DFT (PBEsol) gives AsBeGeP (R3m) a unit cell volume (hexagonal axes) of 221.5 Å³, a number of formula units Z of 3 and a volume per atom of 18.46 Å³.
MS-B86bl predicts that Ca2GeHg (I4/mmm) has a unit cell volume of 209.6 Å³, a number of atoms in the cell of 8 and a volume per atom of 26.20 Å³.
DFT (PBEsol) predicts that La2Y3ScO9 (P3m1) has a volume of the conventional unit cell (Z = 1) of 206.7 Å³.
DFT-LDA predicts that AlN2Sc (P-4m2) has a unit cell volume of 47.75 Å³ and a number of formula units Z of 1.
PET-OMat-S (machine-learned potential) predicts that Au2P4Pb3Zn2 (P-3m1) has a unit-cell volume (11 atoms) of 244.2 Å³.
DFT (r2SCAN) predicts that Gd2PtBi (Pm-3m) has a cell volume V (16 atoms) of 407.0 Å³.
r²SCAN+rVV10 predicts that AlO5W (Pc) has a conventional cell volume of 624.4 Å³ and a number of formula units Z of 8.
SevenNet-l3i5 (machine-learned potential) gives Ca6OSc2 (Fm-3m) a volume of the conventional unit cell (Z = 4) of 1080 Å³.